First-principles data

Calculations on PrRh₂Hg₂Tl₅ (#38) with a learned potential, Reuss's bound at 300 K, on a structure that the potential relaxed and DFT didn't yield a K_R (300 K, MLIP) of 67.5 GPa.

Calculations on ZrNi4C2 (P42/mnm) with r2SCAN meta-GGA yield a magnetization M of 0.00 μB per atom.

Calculations on ScHCl2 (P63/mmc) with r²SCAN+rVV10 yield a theoretical density of 2.89 g/cm^3, an energy above the convex hull of competing phases of -7 meV/atom and an E_coh of 4.20 eV per atom.

Calculations on NaInO₂ (#166) with PET-OMAD-S (machine-learned potential) yield a G_H of 56.85 GPa, a Hill-averaged Young's modulus of 141.8 GPa, a single-crystal elastic constant C11 of 216.3 GPa, a single-crystal elastic constant C12 of 72.06 GPa, a single-crystal elastic constant C13 of 39.59 GPa and a single-crystal elastic constant C33 of 137.2 GPa.

Calculations on Ta2S5 (Pmmn) with RPBE yield a reciprocal of the direction-averaged inverse hole effective mass of 1.114 m_e.

Calculations on a neutral missing carbon atom (site 3 of 3) in Zr₄MoC₅ (#166) (supercell of 30 atoms) with r2SCAN meta-GGA yield a mean density of states in a window of roughly ±0.4 eV centred on E_F of 0.221 states/eV per atom.

Calculations on B2 RbI with GGA-PBEsol yield a bulk elastic modulus of 14 GPa. Measurements on it find a bulk modulus of 10.1 GPa (CsCl structure, high-pressure phase, equation-of-state fit extrapolated to zero pressure, high-pressure X-ray diffraction).

Calculations on zinc-blende ZnSe (F-43m) (at 0.5 GPa) with mBJ yield an average electron effective mass of 0.19 m_e. As measured, ZnSe (zincblende, F-43m) at ambient pressure has an electron mass of 0.14 m_e.

Calculations on SrBeSi (#194) with r2SCAN meta-GGA yield a heat of formation of -0.33 eV per atom.

With GGA-PBEsol, we obtain for TaInN₂ (#156) a lowest optical-branch frequency at the BZ center (negative for an imaginary mode) of 65.77 1/cm.

With r2SCAN meta-GGA, we obtain for inverse perovskite Sc₃InN (remark: without LO-TO splitting) a top zone-centre optical mode of 477 1/cm.

Calculations on CaEu3MgTe5 (R3m) with r²SCAN+U, with Eu²⁺ and U = 5 eV yield a band gap calculated using r²SCAN+U with explicit 4f electrons of 1.18 eV.

With r2SCAN meta-GGA, we obtain for LuBe₁₃ (#226) an integrated solar absorptance A_sol of an optically flat surface of 45 %, a negative of the ratio of the real to the imaginary part of the permittivity at 555 nm of 0.00, a reflectance at 555 nm of 49 %, a light transmittance τ_v of a layer of thickness 10 nm under daylight illumination of 27 %, a reflectance contrast between polarisations at 555 nm of 0 points and a ratio of the second-largest to the largest principal plasma energy of 1.

With r2SCAN meta-GGA, we obtain for HfNb₂H₄ (#88) a heat of formation of -0.33 eV per atom.

Calculations on K2ReH9 (P-62m) with HSE06 hybrid DFT yield a calculated smallest valence-to-conduction band separation at the same k-point of 6.52 eV.

With r²SCAN+rVV10, we obtain for RbLiCrO₄ (#173) a theoretical density of 3.10 g/cm^3, an energy above the convex hull of competing phases of -5 meV/atom and an E_coh of 4.69 eV per atom.

With GW (G0W0 from PBE), we obtain for In₂GaN₃ (#139) a calculated smallest valence-to-conduction band gap at the same k-point of 1.573 eV.

Calculations on Li5TlSn (R3m) with r2SCAN meta-GGA yield a magnetization M of 0.00 μB per atom.

Calculations on MgZnO₂ (#156) (ε_biax = +1% in the (0001) plane) with rigid-ion Morse (force field) yield an average volume per atom of 11.9 A^3/atom.

Calculations on Ba₂ZnTeO₆ (#225) with r²SCAN+rVV10 yield a hole effective mass in the heaviest direction of 2.17 m_e, an energy separation between the highest and second-highest valence bands at the VBM k-point of 0.00 eV, a min[E_CB2(k) − E_CB1(k)] for k near the CBM of 4.05 eV, a smallest separation ΔE_min to the next band for near-edge hole states of 0.00 eV, a magnitude of the exchange splitting of the conduction band edge of 0.00 eV and an energy separation between the VBM and the opposite-spin valence band edge of 0.00 eV.

Calculations on Mn₅Ge₃O₁₂ (#146) with r²SCAN+rVV10 yield a largest local moment of 4.09 μB, a magnetization of 0.00 T and a FM stabilisation energy against the most favourable competing order of -71 meV per magnetic atom.

With GGA-PBE, we obtain for MgO (Fm-3m) a reciprocal of the direction-averaged inverse hole effective mass of 0.837 m_e, a G_H of 120.5 GPa, a Hill-averaged Young's modulus of 286.3 GPa, a single-crystal elastic constant C11 of 276.5 GPa and a single-crystal elastic constant C12 of 91.17 GPa. Measurements on it find a shear modulus of 130.3 GPa (periclase, 298 K), a Young's modulus of 300 GPa (rock-salt), a C11 of 297.08 GPa (single crystal, 298 K) and a C12 of 96.4 GPa (single crystal, 300 K, resonant ultrasound spectroscopy).

Calculations on KCu4Se4 (Fm-3) with r²SCAN+rVV10 yield a calculated E_g of 0.00 eV.

With r2SCAN meta-GGA, we obtain for Cs2Rb6Sb2O9 (C2/m) a theoretical density of 4.21 g/cm^3 and an E_coh of 3.52 eV per atom.